DFT results

When MgCrO₃ (No. 63) is calculated with DFT-PBEsol (remark: another spin order may be lower), the magnetic moment is 2.0 μB/formula unit.
When Sr4CrFeO6 (C2/m) is calculated with TM (remark: not the ground state; doubtful: the run may have ended in a false, metastable or unconverged electronic or spin state), the magnetic moment is 6.0 μB/formula unit.
We ran rev-vdW-DF2 on CaPb₂O₂Br₂ (No. 12) and found that its magnetic moment is 0.00 μB/formula unit.
We ran DFT-PBE on Cd₂HfTiO₆ (No. 146) and found that its magnetic moment is 0.00 μB/formula unit.
When Ni₃CoN (No. 160) is calculated with revTPSS (remark: another spin order may be lower), the magnetic moment is 1.01 μB/formula unit.
When MnV₃Se₆ (No. 146) is calculated with DFT-r2SCAN, the magnetic moment is 10.0 μB/formula unit.
We ran DFT-r2SCAN on Ag₂InAlTe₄ (No. 82) and found that its magnetic moment is 0.00 μB/formula unit.
We ran DFT-HSE06 on H12CuGeN2O6 (P-1) (remark: another spin order may be lower) and found that its magnetic moment is 1.00 μB/formula unit.